First-principles data

[r2SCAN] Co₆₇Fe₅Si₁₂B₁₆ amorphous alloy (at.%) (remark: a learned potential made the glass): isochoric specific heat capacity from harmonic phonons at 100 K = 0.228 J/(g K), isochoric specific heat capacity from harmonic phonons at 150 K = 0.328 J/(g K), isochoric specific heat capacity from harmonic phonons at 200 K = 0.389 J/(g K), isochoric specific heat capacity from harmonic phonons at 250 K = 0.428 J/(g K), isochoric specific heat capacity from harmonic phonons at 300 K = 0.453 J/(g K), isochoric specific heat capacity from harmonic phonons at 400 K = 0.482 J/(g K)
[r²SCAN+rVV10] a-Ge₆Te₄₄S₅₀ (at.%) (remark: a learned potential made the glass): isochoric specific heat capacity from harmonic phonons at 100 K = 0.217 J/(g K), isochoric specific heat capacity from harmonic phonons at 150 K = 0.258 J/(g K), isochoric specific heat capacity from harmonic phonons at 200 K = 0.281 J/(g K), isochoric specific heat capacity from harmonic phonons at 250 K = 0.295 J/(g K), isochoric specific heat capacity from harmonic phonons at 300 K = 0.303 J/(g K), isochoric specific heat capacity from harmonic phonons at 400 K = 0.312 J/(g K)
[r²SCAN+rVV10] amorphous Si51Li33B16 oxide (remark: a learned potential made the glass): isochoric specific heat capacity from harmonic phonons at 500 K = 1.16 J/(g K), isochoric specific heat capacity from harmonic phonons at 600 K = 1.23 J/(g K)
[r²SCAN+rVV10] a-(ZrO₂)₀.₅₂₃(TiO₂)₀.₃₁₄(Ta₂O₅)₀.₁₂₂(Lu₂O₃)₀.₀₄₁ (remark: a learned potential made the glass): isochoric specific heat capacity from harmonic phonons at 500 K = 0.494 J/(g K), isochoric specific heat capacity from harmonic phonons at 600 K = 0.512 J/(g K)
[r²SCAN+rVV10] a-Nb₂O₅–Ta₂O₅ (63 mol% Nb₂O₅, 37 mol% Ta₂O₅) (remark: a learned potential made the glass): isochoric specific heat capacity from harmonic phonons at 500 K = 0.464 J/(g K), isochoric specific heat capacity from harmonic phonons at 600 K = 0.481 J/(g K)
[r²SCAN+rVV10] amorphous Si84Al10B6 oxide (remark: a learned potential made the glass): isochoric specific heat capacity from harmonic phonons at 100 K = 0.266 J/(g K), isochoric specific heat capacity from harmonic phonons at 150 K = 0.419 J/(g K), isochoric specific heat capacity from harmonic phonons at 200 K = 0.547 J/(g K), isochoric specific heat capacity from harmonic phonons at 250 K = 0.655 J/(g K), isochoric specific heat capacity from harmonic phonons at 300 K = 0.747 J/(g K), isochoric specific heat capacity from harmonic phonons at 400 K = 0.887 J/(g K)
[r²SCAN+rVV10] a-Al₀.₃₆Si₀.₃₄Y₀.₃O₁.₄₁N₀.₁₇ (remark: a learned potential made the glass): isochoric specific heat capacity from harmonic phonons at 100 K = 0.215 J/(g K), isochoric specific heat capacity from harmonic phonons at 150 K = 0.343 J/(g K), isochoric specific heat capacity from harmonic phonons at 200 K = 0.448 J/(g K), isochoric specific heat capacity from harmonic phonons at 250 K = 0.534 J/(g K), isochoric specific heat capacity from harmonic phonons at 300 K = 0.602 J/(g K), isochoric specific heat capacity from harmonic phonons at 400 K = 0.698 J/(g K)
[r²SCAN+rVV10] a-(Al₂O₃)₀.₄₉₃(MgO)₀.₃₂₈(ZrO₂)₀.₁₇₉ (remark: a learned potential made the glass): isochoric specific heat capacity from harmonic phonons at 100 K = 0.225 J/(g K), isochoric specific heat capacity from harmonic phonons at 150 K = 0.385 J/(g K), isochoric specific heat capacity from harmonic phonons at 200 K = 0.522 J/(g K), isochoric specific heat capacity from harmonic phonons at 250 K = 0.633 J/(g K), isochoric specific heat capacity from harmonic phonons at 300 K = 0.718 J/(g K), isochoric specific heat capacity from harmonic phonons at 400 K = 0.834 J/(g K)